## Cu₂Mg(PO₄)₂ (P2₁/c), gap: HSE06, wavelength: 248, period: 100, width: 30, height: 150
Meep, on r2SCAN+U with the gap of HSE06 results
248 nm extinction ratio as a wire-grid polarizer: 3.9 dB
248 nm transmittance as a wire-grid polarizer: 75 %